{"compound": "InRhLa", "space_group": "P-62m, hexagonal", "method": "DFT-r2SCAN", "unit cell volume (Z = 3) [Å³]": 209.2}
{"compound": "strontium aluminum niobate (Sr2AlNbO6)", "space_group": "P4/mmm, tetragonal", "method": "MACE-MPA-0 (machine-learned potential)", "unit-cell volume (Z = 1) [Å³]": 123.0}
{"compound": "In3AlGaSb5", "space_group": "Cm, monoclinic", "method": "DFT-PBEsol", "cell volume V [Å³]": 645.0, "number of formula units Z": 2}
{"compound": "ZnAu3Y2", "space_group": "R-3m, rhombohedral", "method": "MACE-MPA-0 (machine-learned potential)", "volume of the unit cell (hexagonal axes) [Å³]": 371.1, "number of atoms in the cell": 18}